Cr3RuN [Pm-3m]; r²SCAN; shear modulus 110 GPa; Young's modulus 270 GPa; Poisson ratio 0.22; density 7.63 g/cm³; hydrostatic bulk modulus 164 GPa; universal anisotropy index 0.08